Calculated properties

## Ga3Te4 [C2/m]
PET-OMat-S (machine-learned potential) results
conventional cell volume: 430.2 Å³
number of atoms in the cell: 14

## KBaAlF$_{6}$ [#156]
DFT-r2SCAN results
conventional cell volume: 122.1 Å³
number of atoms in the cell: 9

## MgTiAg$_{4}$ [#65]
DFT-r2SCAN results
conventional cell volume: 205.4 Å³
number of atoms in the cell: 12

## Al$_{2}$S$_{3}$ [#9]
DFT-PBEsol results
conventional cell volume: 425.6 Å³
number of formula units Z: 4

## ordered Sn$_{0.4}$Ge$_{0.2}$Si$_{0.4}$ [#160]
DFT (LDA) results
conventional cell volume (hexagonal axes): 752.7 Å³
number of atoms in the cell: 30
volume per atom: 25.09 Å³

## chalcopyrite ZnSnP$_{2}$ [#122]
SCAN results
conventional cell volume (16 atoms): 358.7 Å³

## CsLuMo$_{2}$O$_{8}$ [#164]
DFT-HSE06 results
conventional cell volume: 258.1 Å³
number of formula units Z: 1

## Ti$_{2}$PdN [#194]
MS2 results
conventional cell volume: 100.8 Å³
number of formula units Z: 2
volume per atom: 12.60 Å³

## B$_{8}$C$_{4}$SeS$_{3}$ [#5]
DFT-r2SCAN results
conventional cell volume: 290.6 Å³
number of atoms in the cell: 32

## Mo$_{3}$Rh [#71]
DFT-r2SCAN results
conventional cell volume (8 atoms): 121.9 Å³

## W2PtRu [Amm2]
r2SCAN+SOC results
conventional cell volume (16 atoms): 240.1 Å³
volume per atom: 15.01 Å³

## Zr [Fm-3m]
DFT-r2SCAN results
conventional cell volume: 93.31 Å³
number of atoms in the cell: 4
volume per atom: 23.33 Å³